Calculated properties

When amorphous Zr93La7 oxide is calculated with r²SCAN+rVV10 (remark: a learned potential made the glass; this method failed its lab check; its conductivities tend to be low), the Allen-Feldman thermal conductivity at 300 K is 1.02 W/(m K) and the thermal diffusivity at 300 K is 0.408 mm²/s.
We ran r²SCAN+rVV10 on melt-quenched amorphous Al–La–O (23.6 at.% Al, 16.4 at.% La and 60 at.% O) (remark: a learned potential made the glass; this method failed its lab check; its conductivities tend to be low) and found that its Allen-Feldman thermal conductivity at 300 K is 0.821 W/(m K) and its thermal diffusivity at 300 K is 0.376 mm²/s.
We ran r²SCAN+rVV10 on melt-quenched amorphous In–Ge–O (31.2 at.% In, 7.3 at.% Ge and 61.5 at.% O) (remark: a learned potential made the glass; this method failed its lab check; its conductivities tend to be low) and found that its Allen-Feldman thermal conductivity at 300 K is 0.762 W/(m K) and its thermal diffusivity at 300 K is 0.306 mm²/s.
We ran r²SCAN+rVV10 on melt-quenched amorphous Si–Zr–O–N (38 at.% Si, 2.9 at.% Zr, 14.2 at.% O and 45 at.% N) (remark: a learned potential made the glass; this method failed its lab check; its conductivities tend to be low) and found that its Allen-Feldman thermal conductivity at 300 K is 1.18 W/(m K) and its thermal diffusivity at 300 K is 0.578 mm²/s.
When amorphous Ti88Hf12 oxide is calculated with r²SCAN+rVV10 (remark: a learned potential made the glass; this method failed its lab check; its conductivities tend to be low), the Allen-Feldman thermal conductivity at 300 K is 1.12 W/(m K) and the thermal diffusivity at 300 K is 0.425 mm²/s.
We ran r²SCAN+rVV10 on melt-quenched amorphous Al–Si–Sr–O (30.5 at.% Al, 6.6 at.% Si, 2 at.% Sr and 60.9 at.% O) (remark: a learned potential made the glass; this method failed its lab check; its conductivities tend to be low) and found that its Allen-Feldman thermal conductivity at 300 K is 1.24 W/(m K) and its thermal diffusivity at 300 K is 0.546 mm²/s.
When melt-quenched amorphous Ga–In–Zn–O (14.6 at.% Ga, 14.1 at.% In, 14.1 at.% Zn and 57.2 at.% O) is calculated with r²SCAN+rVV10 (remark: a learned potential made the glass; this method failed its lab check; its conductivities tend to be low), the Allen-Feldman thermal conductivity at 300 K is 0.778 W/(m K) and the thermal diffusivity at 300 K is 0.302 mm²/s.
When amorphous In64Sn29Ga7 oxide is calculated with r²SCAN+rVV10 (remark: a learned potential made the glass; this method failed its lab check; its conductivities tend to be low), the Allen-Feldman thermal conductivity at 300 K is 0.781 W/(m K) and the thermal diffusivity at 300 K is 0.316 mm²/s.
We ran r²SCAN+rVV10 on melt-quenched amorphous SiN:H (55 at.% Si, 8 at.% N and 37 at.% H, 2.264 g/cc) (remark: a learned potential made the glass; this method failed its lab check; its conductivities tend to be low) and found that its Allen-Feldman thermal conductivity at 300 K is 0.599 W/(m K) and its thermal diffusivity at 300 K is 0.309 mm²/s.
We ran r²SCAN+rVV10 on melt-quenched amorphous Ti–Bi–O (19.8 at.% Ti, 16.2 at.% Bi and 64 at.% O) (remark: a learned potential made the glass; this method failed its lab check; its conductivities tend to be low) and found that its Allen-Feldman thermal conductivity at 300 K is 0.747 W/(m K) and its thermal diffusivity at 300 K is 0.320 mm²/s.
When melt-quenched amorphous Hf–Mg–Al–O (26.7 at.% Hf, 6.8 at.% Mg, 2.5 at.% Al and 64 at.% O) is calculated with r²SCAN+rVV10 (remark: a learned potential made the glass; this method failed its lab check; its conductivities tend to be low), the Allen-Feldman thermal conductivity at 300 K is 0.852 W/(m K) and the thermal diffusivity at 300 K is 0.327 mm²/s.
When melt-quenched amorphous AsTeSe (atomic ratio As:Te:Se = 13:63:24) is calculated with r²SCAN+rVV10 (remark: a learned potential made the glass; this method failed its lab check; its conductivities tend to be low), the Allen-Feldman thermal conductivity at 300 K is 0.136 W/(m K) and the thermal diffusivity at 300 K is 0.115 mm²/s.
We ran r²SCAN+rVV10 on melt-quenched amorphous GeTeSe (atomic ratio Ge:Te:Se = 13:36:51) (remark: a learned potential made the glass; this method failed its lab check; its conductivities tend to be low) and found that its Allen-Feldman thermal conductivity at 300 K is 0.124 W/(m K) and its thermal diffusivity at 300 K is 0.103 mm²/s.
We ran r²SCAN+rVV10 on melt-quenched amorphous GeAsSe (atomic ratio Ge:As:Se = 17:28:55) (remark: a learned potential made the glass; this method failed its lab check; its conductivities tend to be low) and found that its Allen-Feldman thermal conductivity at 300 K is 0.144 W/(m K) and its thermal diffusivity at 300 K is 0.108 mm²/s.
We ran r²SCAN+rVV10 on amorphous Al78P22 oxide (remark: a learned potential made the glass; this method failed its lab check; its conductivities tend to be low) and found that its Allen-Feldman thermal conductivity at 300 K is 1.12 W/(m K) and its thermal diffusivity at 300 K is 0.506 mm²/s.
When amorphous Si64Al27Ti9 oxide is calculated with r²SCAN+rVV10 (remark: a learned potential made the glass; this method failed its lab check; its conductivities tend to be low), the Allen-Feldman thermal conductivity at 300 K is 0.861 W/(m K) and the thermal diffusivity at 300 K is 0.484 mm²/s.
We ran r²SCAN+rVV10 on melt-quenched amorphous In–Sn–Hf–O (29 at.% In, 6.5 at.% Sn, 2.7 at.% Hf and 61.8 at.% O) (remark: a learned potential made the glass; this method failed its lab check; its conductivities tend to be low) and found that its Allen-Feldman thermal conductivity at 300 K is 0.783 W/(m K) and its thermal diffusivity at 300 K is 0.319 mm²/s.
When melt-quenched amorphous Si–La–O–N (27.9 at.% Si, 8.8 at.% La, 51.9 at.% O and 11.4 at.% N) is calculated with r²SCAN+rVV10 (remark: a learned potential made the glass; this method failed its lab check; its conductivities tend to be low), the Allen-Feldman thermal conductivity at 300 K is 0.734 W/(m K) and the thermal diffusivity at 300 K is 0.392 mm²/s.
We ran r²SCAN+rVV10 on melt-quenched amorphous GeAsTeS (atomic ratio Ge:As:Te:S = 7:7:43:43) (remark: a learned potential made the glass; this method failed its lab check; its conductivities tend to be low) and found that its Allen-Feldman thermal conductivity at 300 K is 0.140 W/(m K) and its thermal diffusivity at 300 K is 0.112 mm²/s.
When melt-quenched amorphous B:H (60 at.% B and 40 at.% H, 1.435 g/cc) is calculated with r²SCAN+rVV10 (remark: a learned potential made the glass; this method failed its lab check; its conductivities tend to be low), the Allen-Feldman thermal conductivity at 300 K is 0.414 W/(m K) and the thermal diffusivity at 300 K is 0.210 mm²/s.
We ran r²SCAN+rVV10 on melt-quenched amorphous GeAsTeSe (atomic ratio Ge:As:Te:Se = 10:5:40:45) (remark: a learned potential made the glass; this method failed its lab check; its conductivities tend to be low) and found that its Allen-Feldman thermal conductivity at 300 K is 0.127 W/(m K) and its thermal diffusivity at 300 K is 0.104 mm²/s.
We ran r²SCAN+rVV10 on melt-quenched amorphous Al–B–Si–O (19.9 at.% Al, 9.6 at.% B, 8.8 at.% Si and 61.8 at.% O) (remark: a learned potential made the glass; this method failed its lab check; its conductivities tend to be low) and found that its Allen-Feldman thermal conductivity at 300 K is 0.939 W/(m K) and its thermal diffusivity at 300 K is 0.468 mm²/s.
We ran r²SCAN+rVV10 on amorphous Si66Al34 oxynitride with 11% N (remark: a learned potential made the glass; this method failed its lab check; its conductivities tend to be low) and found that its Allen-Feldman thermal conductivity at 300 K is 0.984 W/(m K) and its thermal diffusivity at 300 K is 0.516 mm²/s.
We ran r²SCAN+rVV10 on melt-quenched amorphous In–Sn–Zn–O (27 at.% In, 8.2 at.% Sn, 3.9 at.% Zn and 60.9 at.% O) (remark: a learned potential made the glass; this method failed its lab check; its conductivities tend to be low) and found that its Allen-Feldman thermal conductivity at 300 K is 0.785 W/(m K) and its thermal diffusivity at 300 K is 0.315 mm²/s.
When melt-quenched amorphous Si–Al–Hf–O (13.4 at.% Si, 11.6 at.% Al, 10.2 at.% Hf and 64.7 at.% O) is calculated with r²SCAN+rVV10 (remark: a learned potential made the glass; this method failed its lab check; its conductivities tend to be low), the Allen-Feldman thermal conductivity at 300 K is 0.781 W/(m K) and the thermal diffusivity at 300 K is 0.358 mm²/s.
When amorphous Ga38In34Zn28 oxide is calculated with r²SCAN+rVV10 (remark: a learned potential made the glass; this method failed its lab check; its conductivities tend to be low), the Allen-Feldman thermal conductivity at 300 K is 0.745 W/(m K) and the thermal diffusivity at 300 K is 0.295 mm²/s.
When melt-quenched amorphous SiCN:H (17 at.% Si, 65 at.% C, 11 at.% N and 7 at.% H, 2.891 g/cc) is calculated with r²SCAN+rVV10 (remark: a learned potential made the glass; the alloy has partly unmixed; this method failed its lab check; its conductivities tend to be low), the Allen-Feldman thermal conductivity at 300 K is 1.48 W/(m K) and the thermal diffusivity at 300 K is 0.708 mm²/s.
We ran r²SCAN+rVV10 on melt-quenched amorphous SiC8.091 (3.146 g/cc) (remark: a learned potential made the glass; this method failed its lab check; its conductivities tend to be low) and found that its Allen-Feldman thermal conductivity at 300 K is 1.66 W/(m K) and its thermal diffusivity at 300 K is 0.772 mm²/s.
When melt-quenched amorphous Y–Al–Zr–Hf–O (27 at.% Y, 4.2 at.% Al, 3.9 at.% Zr, 3.5 at.% Hf and 61.5 at.% O) is calculated with r²SCAN+rVV10 (remark: a learned potential made the glass; this method failed its lab check; its conductivities tend to be low), the Allen-Feldman thermal conductivity at 300 K is 0.897 W/(m K) and the thermal diffusivity at 300 K is 0.379 mm²/s.